## PdS₂O₈ in C2/m, 600 K
r2SCAN+rVV10 results
thermal-conductivity-weighted median phonon group velocity: 2.7 km/s
median phonon lifetime (heat-carrying modes): 1.8 ps

## Ge₂S₃ in Pnma, 300 K
r2SCAN+rVV10 results
median phonon group velocity (heat-carrying modes, minimum-κ direction): 1.3 km/s
median lifetime of heat-carrying phonons along the direction of lowest thermal conductivity: 21 ps

## Y₃ONTe₂ in Pnma, 300 K
DFT-r2SCAN results
median v_g (heat carriers, highest-κ direction): 1.4 km/s
median phonon lifetime (heat-carrying modes, κ_max direction): 7.8 ps

## bismuth aluminum oxide (BiAlO₃) in R3̄, 600 K
r2SCAN+rVV10 results
median v_g (heat carriers, highest-κ direction): 2.2 km/s
median phonon lifetime (heat-carrying modes, κ_max direction): 11 ps

## rubidium potassium nickel fluoride (Rb₂KNi₂F₇) in I4/mmm, 300 K
r2SCAN+U results
median v_g (heat carriers, highest-κ direction): 1.9 km/s
median phonon lifetime (heat-carrying modes, κ_max direction): 4.6 ps

## cesium sodium yttrium antimonide (Cs₂NaYSb₂) in Ibam, 300 K
r2SCAN+rVV10 results
median phonon group velocity (heat-carrying modes, minimum-κ direction): 0.85 km/s
median lifetime of heat-carrying phonons along the direction of lowest thermal conductivity: 15 ps

## KV(SO4)2 in C2/m, at 300 K
r2SCAN+U results
thermal-conductivity-weighted median phonon group velocity: 2.5 km/s

## YSiTe₃ in P3̄1m, 300 K
r2SCAN+rVV10 results
median phonon group velocity (heat-carrying modes, minimum-κ direction): 1.1 km/s
median lifetime of heat-carrying phonons along the direction of lowest thermal conductivity: 56 ps

## P₂Se in P2₁/m, 600 K
r2SCAN+rVV10 results
median v_g (heat carriers, highest-κ direction): 2.4 km/s
median phonon lifetime (heat-carrying modes, κ_max direction): 4.8 ps

## Ba₄GeI₄ in C2/m, 300 K
r2SCAN+rVV10 results
median v_g (heat carriers, highest-κ direction): 1.0 km/s
median phonon lifetime (heat-carrying modes, κ_max direction): 10 ps

## AgAsSeO₆ in P312, 300 K
DFT-r2SCAN results
median phonon group velocity (heat-carrying modes, minimum-κ direction): 1.9 km/s
median lifetime of heat-carrying phonons along the direction of lowest thermal conductivity: 5.0 ps

## fluoborite (Mg₃BO₃F₃), 300 K
DFT-r2SCAN results
median phonon group velocity (heat-carrying modes, minimum-κ direction): 3.1 km/s
median lifetime of heat-carrying phonons along the direction of lowest thermal conductivity: 9.2 ps

## nickel manganese oxide (NiMn₂O₈) in P3̄, 300 K
r2SCAN+U+rVV10 results
median phonon group velocity (heat-carrying modes, minimum-κ direction): 1.5 km/s
median lifetime of heat-carrying phonons along the direction of lowest thermal conductivity: 10 ps

## CsFeMo2O8 in P-3, at 300 K
r2SCAN+U results
median phonon group velocity (heat-carrying modes, minimum-κ direction): 1.2 km/s

## beta-PbO in Pbcm, 300 K
r2SCAN+rVV10 results
median v_g (heat carriers, highest-κ direction): 1.6 km/s
median phonon lifetime (heat-carrying modes, κ_max direction): 7.7 ps

## RbCoCl3 in P63/mmc, at 300 K
r2SCAN+U+rVV10 results
median phonon group velocity (heat-carrying modes, minimum-κ direction): 1.6 km/s
median lifetime of heat-carrying phonons along the direction of lowest thermal conductivity: 3.9 ps

## Au₂BaGeS₄ in I222, 600 K
r2SCAN+rVV10 results
median phonon group velocity (heat-carrying modes, minimum-κ direction): 0.98 km/s
median lifetime of heat-carrying phonons along the direction of lowest thermal conductivity: 7.1 ps

## SiTe in Cmc21, at 600 K
r2SCAN+rVV10 results
median v_g (heat carriers, highest-κ direction): 1.9 km/s
median phonon lifetime (heat-carrying modes, κ_max direction): 4.7 ps

## CaB₁₂H₁₂ in C2/c, 300 K
DFT-r2SCAN results
thermal-conductivity-weighted median phonon group velocity: 2.7 km/s

## orthorhombic GeSe, 600 K
r2SCAN+rVV10 results
median v_g (heat carriers, highest-κ direction): 1.6 km/s
median phonon lifetime (heat-carrying modes, κ_max direction): 5.6 ps

## CeNF in P4/nmm, 600 K
DFT-r2SCAN results
median v_g (heat carriers, highest-κ direction): 2.6 km/s
median phonon lifetime (heat-carrying modes, κ_max direction): 1.0 ps

## Nb2PdSe2S4 in C2/m, at 300 K
r2SCAN+rVV10 results
median phonon group velocity (heat-carrying modes, minimum-κ direction): 1.3 km/s
median lifetime of heat-carrying phonons along the direction of lowest thermal conductivity: 76 ps

## GeTeSe in C2/m, 300 K
r2SCAN+rVV10 results
median phonon group velocity (heat-carrying modes, minimum-κ direction): 0.92 km/s
median lifetime of heat-carrying phonons along the direction of lowest thermal conductivity: 7.1 ps

## rubidium potassium calcium antimonide (RbKCa₂Sb₂) in P4mm, 300 K
r2SCAN+rVV10 results
median v_g (heat carriers, highest-κ direction): 1.4 km/s
median phonon lifetime (heat-carrying modes, κ_max direction): 5.9 ps